DFT results

According to r2SCAN, FeCo5Ge2 (iron cobalt germanide) (P4/mmm) has a cell volume V of 91.12 Å³, a number of atoms in the cell of 8 and a volume per atom of 11.39 Å³.
At the r2SCAN level, MgCdS2 (magnesium cadmium sulfide) (P3m1) shows a conventional cell volume of 96.01 Å³, a number of formula units Z of 1 and a volume per atom of 24.00 Å³.